DFT results

Calculations on Cu3GeO2(PO4)2 [P2_1/m] with r²SCAN yield a slope of Eg versus pressure of -24.4 meV/GPa, a theoretical change in band gap per unit volumetric strain of 2.09 eV, a theoretical derivative of the smallest direct gap with respect to ln V of 2.30 eV, a slope of ln(magnetic moment) vs. ln(volume) of 0.04 and a bulk modulus (K) of 85.6 GPa.